DFT results

[DFT-HSE06] omeiite (OsAs2): theoretical bandgap = 1.28 eV [lab value: optical gap 0.9 eV (298 K, diffuse reflectance)]
[DFT-r2SCAN] Y3Co2B2N3 [I4/mmm]: 4d-projected local density of states at the Fermi level per eV per yttrium atom = 0.12, 3d-projected local density of states at the Fermi level per eV per cobalt atom = 0.66, 2p-projected local density of states at the Fermi level per eV per boron atom = 0.059, 2p-projected local density of states at the Fermi level per eV per nitrogen atom = 0.030
[DFT-r2SCAN] ScAu2Sn [Cmcm]: 3d-projected local density of states at the Fermi level per eV per scandium atom = 0.44, 5d-projected local density of states at the Fermi level per eV per gold atom = 0.043, 5s-projected local density of states at the Fermi level per eV per tin atom = 0.038, 5p-projected local density of states at the Fermi level per eV per tin atom = 0.29
[r²SCAN+rVV10] Ba2La2Sb2O [I4/mmm]: wavelength of the reflectance dip = 400 nm, reflectivity at the bottom of the spectral dip = 31 %
[DFT-r2SCAN] Ti4CN3 [R-3m]: intrinsic resistivity at 300 K = 18.5 μΩ-cm
[r²SCAN+rVV10] C7H5Cl2NS [P2_1/c]: mean Bader charge on carbon atoms = 0.12 e, mean Bader charge on hydrogen atoms = 0.17 e, mean Bader charge on nitrogen atoms = -1.33 e, mean Bader charge on sulfur atoms = 0.09 e, mean Bader charge on chlorine atoms = -0.22 e
[r²SCAN+rVV10] Rb4VS4 [P4_2/nmc]: basal-plane hole effective mass = 9.5 m_e, m*h,∥c = 9.9 m_e
[DFT-PBEsol] CaCu2SiP [I4mm]: minimum optical phonon frequency ω_min at the Γ point (imaginary modes negative) = 105.5 cm-1, phonon resistivity ρph perpendicular to c at room temperature = 10.27 μΩ-cm, c-axis electron-phonon resistivity at room temperature = 11.26 μΩ-cm, λep = 0.195, electron MFP at room temperature = 17.89 nm
[DFT-r2SCAN] La2CoInGa [P4/mmm]: In 5s orbital occupancy per atom = 1.3, band center ε_5s − EF of occupied In states = -5.09 eV, In 5p orbital occupancy per atom = 2.0, band center ε_5p − EF of occupied In states = -1.11 eV, Ga 4s orbital occupancy per atom = 1.2, band center ε_4s − EF of occupied Ga states = -6.36 eV
[DFT-r2SCAN] AgAuAl [Cmcm]: K0 = 102 GPa
[DFT-r2SCAN] BaCu6Si2 [P4/mmm]: interband ε2 at 0.5 eV = 61, interband ε2 at 0.75 eV = 37, interband ε2 at 1 eV = 26, interband ε2 at 1.25 eV = 21, interband ε2 at 1.5 eV = 20, interband ε2 at 2 eV = 13
[r²SCAN+SOC] ThGeSe [I4/mmm], electrons as charge carriers (remark: The undoped crystal's own electrons and holes change the coefficient by 10 μV/K or more up to 10²¹ per cm³ at 300 K, up to 10²¹ at 600 K and up to 10²¹ at 900 K, and the second set's often at heavier doping and lower temperature too. Those values, of which some even have their sign reversed, hang on the overlap, and on giving electrons and holes the same relaxation time. r2SCAN can close a real gap): largest ratio of power factor to scattering time at room temperature = 51 ×10¹⁰ W/(m K² s), largest ratio of power factor to scattering time at 600 K = 44 ×10¹⁰ W/(m K² s)
[DFT-r2SCAN] CrPd4Pt3 [Immm]: free-carrier plasma frequency = 4.07 eV, rms electron group velocity at EF = 2.56 ×10⁵ m/s, product of resistivity and mean free path = 9.01 ×10⁻¹⁶ Ω m², lowest plasma frequency ωp = 3.37 eV, highest plasma frequency ωp in any direction = 4.45 eV, resistivity–mean free path product along the best axis = 7.80 ×10⁻¹⁶ Ω m²
[DFT-HSE06] TlBiS2 [R3m]: theoretical bandgap = 1.22 eV [lab value: TlBiS2 (R-3m): band gap 0.4 eV]
[DFT-r2SCAN] Li2Mn2GaTe5 [P2_1]: K0 = 29 GPa
[optB86b-vdW] SrMn2As2 [P-3m1]: theoretical bandgap = 0.00 eV
[DFT-r2SCAN] Mg2RuIn [Imm2]: unscreened Drude plasma frequency ħω_p = 3.41 eV, lowest principal unscreened plasma frequency = 2.14 eV, first (lowest) plasmon energy = 13.75 eV, absorptance averaged over the solar spectrum in the opaque limit = 51 %, daylight transmission at 10 nm thickness = 24 %, hyperbolic spectral bandwidth Δ(ħω) = 0.31 eV
[r²SCAN+rVV10] BaAuSb2 [Cmcm]: interband ε2 at 0.5 eV = 22, interband ε2 at 0.75 eV = 10, interband ε2 at 1 eV = 11, interband ε2 at 1.25 eV = 10, interband ε2 at 1.5 eV = 8.9, interband ε2 at 2 eV = 11
[DFT-r2SCAN] B4TeO8 [C2/c], at 600 K: 50% thermal conductivity accumulation frequency at 100 nm grain size = 184 cm-1, 90% thermal conductivity accumulation frequency at 100 nm grain size = 576 cm-1
[DFT-r2SCAN] MgTi2Ta2N5 [R-3m]: shear elastic modulus = 181 GPa, tensile modulus = 447 GPa
[DFT-r2SCAN] DyAgSn [P6_3mc]: pressure derivative of the highest mode frequency = 4.1 cm-1/GPa, mode gamma of the highest-energy phonon = 1.90, lowest mode gamma of vibrations at 50 cm-1 or higher = 1.4, K = 78 GPa
[DFT-r2SCAN] GaAlN2 [Pmmn], -2% (100) biaxial strain: theoretical bandgap = 2.96 eV
[DFT-r2SCAN] Sc3RhO6 [R-3]: K0 = 194 GPa
[DFT-r2SCAN] SrAuAl4 [Cmcm] (remark: metallic, and in good metals electrons carry most of the heat): bulk/shear modulus ratio = 1.48, longitudinal wave velocity = 5.07 km/s, vt = 3.02 km/s, mean sound speed = 3.34 km/s, Debye temperature TD = 365 K, minimum phonon thermal conductivity = 0.83 W/m·K